Computed values

Compound  Symmetry  Functional  Remark  Result
2H-NbS2  P63/mmc  r²SCAN+D3(BJ)  -  unit-cell volume (Z = 2) 117.5 Å³
tetragonal MgCuN  P42/mmc  DFT-r2SCAN  -  unit-cell volume 73.57 Å³; number of atoms in the cell 6
tetragonal K2CdGeS4  I-42m  DFT-HSE06  -  unit-cell volume (16 atoms) 403.0 Å³
rhombohedral Mg2NiCu3  R-3m  LAK  -  unit-cell volume (hexagonal axes) 257.5 Å³; number of atoms in the cell 18
orthorhombic TiO2  Pnma  MACE-MPA-0+D3(BJ) (machine-learned potential)  doubtful  unit-cell volume 204.7 Å³; number of atoms in the cell 12
orthorhombic PdHg  Pnma  DFT-r2SCAN  -  unit-cell volume 147.0 Å³; number of formula units Z 4; volume per atom 18.38 Å³
hexagonal Nb4C3N  P-6m2  DFT-PBE  -  unit-cell volume 91.36 Å³; number of formula units Z 1
tetragonal U2CoC2  I4/mmm  MACE-MPA-0 (machine-learned potential)  -  unit-cell volume (10 atoms) 137.0 Å³
tetragonal YScInN3  I4mm  DFT (LDA)  -  unit-cell volume (Z = 2) 150.7 Å³
trigonal TlZn2RhSe4  P-3m1  DFT-HSE06  -  unit-cell volume (Z = 1) 184.8 Å³; volume per atom 23.10 Å³
tetragonal AuIn3P2Se2  P-4m2  DFT-r2SCAN  -  unit-cell volume 213.8 Å³; number of atoms in the cell 8; volume per atom 26.73 Å³
CoAl4  R-3m  DFT-HSE06  -  unit-cell volume (hexagonal axes) 222.7 Å³; number of atoms in the cell 15; volume per atom 14.84 Å³
Sr2ZrSnO6  P4/mcc  DFT-PBEsol  -  unit-cell volume 270.3 Å³; number of atoms in the cell 20
tetragonal Ba4AgGa  P4/mmm  r²SCAN+rVV10  -  unit-cell volume (6 atoms) 257.2 Å³
trigonal ordered CdS0.5Te0.5  P3m1  Stillinger-Weber (force field)  -  unit-cell volume 233.0 Å³; number of atoms in the cell 8; volume per atom 29.13 Å³
CuVOF5  P4  r²SCAN+U+rVV10  -  unit-cell volume (Z = 1) 105.0 Å³
MgZrAg  P4/nmm  DFT-r2SCAN  -  unit-cell volume 122.5 Å³; number of atoms in the cell 6
tetragonal InAlN2  P4/mmm  SCAN  -  unit-cell volume 42.79 Å³; number of formula units Z 1
tetragonal TiBe12  I4/mmm  r²SCANh  -  unit-cell volume 221.8 Å³; number of atoms in the cell 26
Ga2AlP2Sb  Imm2  DFT-r2SCAN  -  unit-cell volume 276.3 Å³; number of atoms in the cell 12; volume per atom 23.02 Å³
rhombohedral Pb3ZnSTe3  R3m  DFT-HSE06  doubtful: this method may have relaxed the cell to another structure than the given one  unit-cell volume (hexagonal axes) 733.4 Å³; number of formula units Z 3
cubic BiS  Fm-3m  DFT-PBE  -  unit-cell volume 210.0 Å³; number of atoms in the cell 8
RbSbSeTe  R3m  DFT-HSE06  -  unit-cell volume (hexagonal axes, Z = 3) 406.9 Å³
cubic Ag3CdNiSe4  P-43m  PET-OMat-S (machine-learned potential)  -  unit-cell volume (9 atoms) 228.0 Å³